With PET-OMat-S (machine-learned potential), we obtain for hcp hafnium (P6_3/mmc, #194) (biaxial ε_∥ = -1%, (0001) plane) an E(ε) − E(0) of 2.824 meV per atom and an average in-plane normal stress (+ tensile, − compressive) of -2.046 GPa.